Calculated properties

Experiment gives CuI (F-43m) an electron mass of 0.33 m_e (weighted average over directions). According to r2SCAN+D4, CuI-IV has a mean electron effective mass of 0.26 electron masses.
According to DFT-PBE, ScGa2AlN4 (P-4m2) has a mean electron effective mass of 0.27 electron masses.
At the DFT-PBE level, ordered In₀.₅Sc₀.₅N (P4̄m2) shows a mean electron effective mass of 0.27 electron masses.
At the PBEsol+D3(BJ) level, ZnSiN₂ (R3m) (under biaxial strain of -1.5% in the (0001) plane) shows a mean electron effective mass of 0.24 electron masses.
According to DFT-PBE, Al₂GaInN₄ (Pm) (2/2 superlattice) has a mean electron effective mass of 0.23 electron masses.
At the DFT (LDA) level, Zn₂CaP₂ (P3̄m1) shows a mean electron effective mass of 0.32 electron masses.
According to WC, Al2AsSb (P-4m2) (at 1 GPa) has a mean electron effective mass of 0.14 electron masses.
According to DFT-PBE, ZnPb₂SSe₂ (Cm) has a mean electron effective mass of 0.32 electron masses.
At the DFT-r2SCAN level, InBr (Fm3̄m) shows a mean electron effective mass of 0.29 electron masses.
According to DFT-PBEsol, BaPbW2O8 (I-4) has a mean electron effective mass of 1.14 electron masses.
At the DFT-PBE level, ordered Cd₀.₅Zn₀.₅Te (P4̄m2) shows a mean electron effective mass of 0.06 electron masses.
At the DFT (LDA) level, ZrLi₂N₂ (P3̄m1) (under biaxial strain of +0.8% in the (0001) plane) shows a mean electron effective mass of 0.73 electron masses.